First-principles data

RbAgGeF6 (P312, #149) was studied in r2SCAN, static, by perturbation theory, where its largest static d for like polarisations equals 0.13 pm/V and its powder-averaged static d equals 0.0875 pm/V.